- rhombohedral Ca2Pd3O8 (space group R-3m): hybrid DFT (HSE06) calculated band gap Eg 2.8 eV
- tetragonal La2FeAlO6 (space group I4/m), -1.5% biaxial strain in the (001) plane: HISS (remark: not the ground state) wavenumber of the lowest-lying optical phonon at the Brillouin zone centre (negative if imaginary) -25.82 cm-1